compound	symmetry	method	result
Ba₂GaSe₄	P2₁/c	HSEsol	cell volume (56 atoms) 1672 Å³; volume per atom 29.86 Å³
NaBa₂Y₃Ag₃Te₉	Cmcm	DFT-PBEsol	cell volume (Z = 4) 2179 Å³